Simulation summary

BaTa2O6 (space group P-31m), (0001) surface by band alignment (HSE06, as a correction to r2SCAN) (remark: about 2.6 eV more on a face of like energy) => HSE06 VBO for holes coming from InP -0.16 eV